DFT results

HSE03 predicts that FeCo9Pd2 in P3m1, no. 156 has a unit cell volume of 154.1 Å³ and a number of formula units Z of 1. r2SCANh gives pyrochlore Lu2V2O7 in Fd-3m, no. 227 a unit-cell volume (88 atoms) of 964.5 Å³. SevenNet-l3i5+D3(BJ) (machine-learned potential) predicts that Zn2In3AlO8 in R-3m has a unit-cell volume (hexagonal axes, 42 atoms) of 512.0 Å³. DFT (r2SCAN) gives MnCu4Sn in F-43m a cell volume V (Z = 4) of 332.2 Å³.